DFT results

Task: estimate the r²SCAN result for K2Zr3OF12 in R-3m.
Answer: E_above_hull 0.0 meV per atom, atomisation energy per atom 5.68 eV per atom and ρ<sub>calc</sub> 4.03 g/cm^3

Task: estimate the r2SCAN+rVV10 result for Ba<sub>2</sub>GaGdS<sub>5</sub> in P-1.
Answer: E_above_hull 0.0 meV per atom, atomisation energy per atom 5.09 eV per atom and ρ<sub>calc</sub> 4.64 g/cm^3

Task: estimate the r²SCAN result for CeCuGe2 in Cmcm (remark: One compound that might be among its lowest competing phases, Ce2CuGe6 (structure by analogy, space group Cmce, with 36 atoms in its primitive cell), went uncalculated, so the energy above the hull may be too low).
Answer: E_above_hull 0.0 meV per atom

Task: estimate the r²SCAN result for BLiS<sub>3</sub>Sr in Pnma.
Answer: E_above_hull 0.0 meV per atom, atomisation energy per atom 4.52 eV per atom and ρ<sub>calc</sub> 2.75 g/cm^3

Task: estimate the r2SCAN+rVV10 result for BiBr<sub>8</sub>CsPb<sub>2</sub> in P2/m.
Answer: E_above_hull 91 meV per atom, atomisation energy per atom 2.86 eV per atom, ρ<sub>calc</sub> 5.04 g/cm^3 and E<sub>form</sub> (SOC) -1.004 eV per atom

Task: estimate the r2SCAN+U result for CrF<sub>5</sub>Fr<sub>2</sub> in P4/mmm.
Answer: E_above_hull 0.0 meV per atom, ρ<sub>calc</sub> 5.38 g/cm^3 and E<sub>form</sub> (SOC) -3.070 eV per atom

Q: What does r2SCAN+U+rVV10 give for CaCs<sub>2</sub>I<sub>6</sub>Mn in P-3m1?
A: The E_above_hull is 13 meV per atom, the ρ<sub>calc</sub> is 4.42 g/cm^3 and the E<sub>form</sub> (SOC) is -1.529 eV per atom.

Task: estimate the r2SCAN+rVV10 result for C4H6BCrF5N2 in C2/c.
Answer: E_above_hull 231 meV per atom, atomisation energy per atom 4.76 eV per atom and ρ<sub>calc</sub> 1.96 g/cm^3